{"formula": "orthorhombic Ag2BaSnTe4", "sg": "I222", "xc": "r²SCAN+rVV10", "Ag-4d N(E_F) per eV per Ag atom": 0.013, "Ba-5d N(E_F) per eV per Ba atom": 0.020, "Sn-5s N(E_F) per eV per Sn atom": 0.038, "Sn-5p N(E_F) per eV per Sn atom": 0.002, "Te-5s N(E_F) per eV per Te atom": 0.00, "Te-5p N(E_F) per eV per Te atom": 0.036}
{"formula": "orthorhombic Ga2Mg3Zn", "sg": "Cmmm", "xc": "r2SCAN", "Zn-3d N(E_F) per eV per Zn atom": 0.008, "Ga-4s N(E_F) per eV per Ga atom": 0.076, "Ga-4p N(E_F) per eV per Ga atom": 0.47}
{"formula": "Sc2Ir3Ga5", "sg": "Cmc21", "xc": "r2SCAN", "Sc-3d N(E_F) per eV per Sc atom": 0.61, "Ir-5d N(E_F) per eV per Ir atom": 0.38, "Ga-4s N(E_F) per eV per Ga atom": 0.035, "Ga-4p N(E_F) per eV per Ga atom": 0.30}
{"formula": "orthorhombic AgLaZn3", "sg": "Cmcm", "xc": "r2SCAN", "La-5d N(E_F) per eV per La atom": 1.69, "La-4f N(E_F) per eV per La atom": 0.16, "Ag-4d N(E_F) per eV per Ag atom": 0.052, "Zn-3d N(E_F) per eV per Zn atom": 0.010}
{"formula": "La4AgN", "sg": "Pmmn", "xc": "r2SCAN", "La-5d N(E_F) per eV per La atom": 1.10, "La-4f N(E_F) per eV per La atom": 0.088, "Ag-4d N(E_F) per eV per Ag atom": 0.045, "N-2p N(E_F) per eV per N atom": 0.081}
{"formula": "cubic NiS4Zr2", "sg": "Fd-3m", "xc": "r2SCAN", "Ni-3d N(E_F) per eV per Ni atom": 0.69, "Zr-4d N(E_F) per eV per Zr atom": 0.25, "S-3p N(E_F) per eV per S atom": 0.070}
{"formula": "monoclinic Al2Au2Pd3", "sg": "C2/m", "xc": "r2SCAN", "Pd-4d N(E_F) per eV per Pd atom": 0.23, "Au-5d N(E_F) per eV per Au atom": 0.075, "Al-3p N(E_F) per eV per Al atom": 0.32}
{"formula": "Sc4Mg3In2", "sg": "P-3m1", "xc": "r2SCAN", "Sc-3d N(E_F) per eV per Sc atom": 0.76, "In-5s N(E_F) per eV per In atom": 0.007, "In-5p N(E_F) per eV per In atom": 0.23}
{"formula": "orthorhombic InLaZn3", "sg": "Cmme", "xc": "r2SCAN", "La-5d N(E_F) per eV per La atom": 1.04, "La-4f N(E_F) per eV per La atom": 0.089, "Zn-3d N(E_F) per eV per Zn atom": 0.010, "In-5s N(E_F) per eV per In atom": 0.028, "In-5p N(E_F) per eV per In atom": 0.32}
{"formula": "Ta5Ga2As", "sg": "Fmmm", "xc": "r2SCAN", "Ta-5d N(E_F) per eV per Ta atom": 0.77, "Ga-4s N(E_F) per eV per Ga atom": 0.013, "Ga-4p N(E_F) per eV per Ga atom": 0.14, "As-4s N(E_F) per eV per As atom": 0.023, "As-4p N(E_F) per eV per As atom": 0.078}
{"formula": "MgPtSi", "sg": "Pnma", "xc": "r2SCAN", "Pt-5d N(E_F) per eV per Pt atom": 0.18, "Si-3p N(E_F) per eV per Si atom": 0.38}
{"formula": "orthorhombic CoIrRu", "sg": "Imm2", "xc": "r2SCAN", "Co-3d N(E_F) per eV per Co atom": 1.26, "Ru-4d N(E_F) per eV per Ru atom": 0.97, "Ir-5d N(E_F) per eV per Ir atom": 0.68}
{"formula": "orthorhombic AsNi6P", "sg": "Amm2", "xc": "r2SCAN", "Ni-3d N(E_F) per eV per Ni atom": 0.74, "As-4s N(E_F) per eV per As atom": 0.063, "As-4p N(E_F) per eV per As atom": 0.39, "P-3p N(E_F) per eV per P atom": 0.33}
{"formula": "hexagonal NbPRh", "sg": "P-62m", "xc": "r2SCAN", "Nb-4d N(E_F) per eV per Nb atom": 0.91, "Rh-4d N(E_F) per eV per Rh atom": 0.30, "P-3p N(E_F) per eV per P atom": 0.062}
{"formula": "cubic MnNiV6", "sg": "Pm-3", "xc": "r2SCAN", "V-3d N(E_F) per eV per V atom": 0.87, "Mn-3d N(E_F) per eV per Mn atom": 0.61, "Ni-3d N(E_F) per eV per Ni atom": 0.61}
{"formula": "monoclinic BaCuN", "sg": "C2/c", "xc": "r2SCAN", "Ba-5d N(E_F) per eV per Ba atom": 0.015, "Cu-3d N(E_F) per eV per Cu atom": 0.018, "N-2p N(E_F) per eV per N atom": 0.035}
{"formula": "trigonal AgPd2Pt3", "sg": "P-3m1", "xc": "r2SCAN", "Pd-4d N(E_F) per eV per Pd atom": 1.69, "Pt-5d N(E_F) per eV per Pt atom": 1.28, "Ag-4d N(E_F) per eV per Ag atom": 0.10}
{"formula": "monoclinic Al3Hf3Zn", "sg": "C2/m", "xc": "r2SCAN", "Hf-5d N(E_F) per eV per Hf atom": 0.78, "Zn-3d N(E_F) per eV per Zn atom": 0.018, "Al-3p N(E_F) per eV per Al atom": 0.18}
{"formula": "BiMnPtO6", "sg": "P42nm", "xc": "r2SCAN", "Bi-6s N(E_F) per eV per Bi atom": 0.13, "Bi-6p N(E_F) per eV per Bi atom": 0.012, "Mn-3d N(E_F) per eV per Mn atom": 0.41, "Pt-5d N(E_F) per eV per Pt atom": 0.18, "O-2p N(E_F) per eV per O atom": 0.081}
{"formula": "trigonal GaSb4Te7", "sg": "P-3m1", "xc": "r²SCAN+rVV10", "Ga-4s N(E_F) per eV per Ga atom": 0.58, "Ga-4p N(E_F) per eV per Ga atom": 0.028, "Sb-5s N(E_F) per eV per Sb atom": 0.056, "Sb-5p N(E_F) per eV per Sb atom": 0.096, "Te-5s N(E_F) per eV per Te atom": 0.005, "Te-5p N(E_F) per eV per Te atom": 0.27}
{"formula": "tetragonal Al3Co4Sc", "sg": "P4/mmm", "xc": "r2SCAN", "Sc-3d N(E_F) per eV per Sc atom": 0.18, "Co-3d N(E_F) per eV per Co atom": 0.20, "Al-3p N(E_F) per eV per Al atom": 0.091}
{"formula": "HfFeSb", "sg": "P-62m", "xc": "r2SCAN", "Hf-5d N(E_F) per eV per Hf atom": 0.54, "Fe-3d N(E_F) per eV per Fe atom": 0.55, "Sb-5s N(E_F) per eV per Sb atom": 0.009, "Sb-5p N(E_F) per eV per Sb atom": 0.075}
{"formula": "orthorhombic manganese tetraboride", "sg": "Pnnm", "xc": "r2SCAN", "Mn-3d N(E_F) per eV per Mn atom": 0.16, "B-2p N(E_F) per eV per B atom": 0.026}
{"formula": "cubic AuMg2Rh", "sg": "Fm-3m", "xc": "r2SCAN", "Rh-4d N(E_F) per eV per Rh atom": 0.93, "Au-5d N(E_F) per eV per Au atom": 0.14}